Simulation summary

Within DFT-r2SCAN, Cu2Pd2Zn3 in C2/m is found to have a unscreened plasma energy of free electrons of 7.78 eV, a least unscreened plasma energy over polarisations of 6.82 eV, a plasmonic quality −ε1/ε2 at 633 nm of 1.3, a sunlight absorbed by an opaque piece of 24 %, a daylight through a 10 nm film of 39 % and a width of hyperbolic range of 0.00 eV.